Calculated properties

Q: What does HSE give for LiHF (Fmmm)?
A: The calculated band gap is 9.39 eV.